optB88-vdW run on AgSbV2O6 [R3] finished: unit-cell volume (hexagonal axes, 30 atoms) = 388.0 Å³
mBEEF run on V14PdIr [Pm-3m] finished: unit cell volume (Z = 1) = 211.7 Å³
GFN1-xTB (tight binding) run on In2PAs [F-43m] finished: volume of the unit cell = 1743 Å³, number of atoms in the cell = 64
DFT (LDA) run on LiTiIrSi [F-43m] finished: unit cell volume (Z = 4) = 204.1 Å³
optB88-vdW run on D019 Ti3Sn finished: cell volume = 142.5 Å³, number of formula units Z = 2
hybrid DFT (HSE06) run on Ti3Mn [Immm] finished: unit-cell volume = 120.6 Å³, number of atoms in the cell = 8
DFT (r2SCAN) run on Mg3Cu2Zn7 [R-3m] finished: unit-cell volume (hexagonal axes) = 552.2 Å³, number of atoms in the cell = 36
GFN1-xTB (tight binding) run on Mo2SSe3 [Imm2] (remark: doubtful: it relaxed to a cell whose proportions differ from the given one's by over 8%) finished: unit cell volume = 470.8 Å³, number of atoms in the cell = 24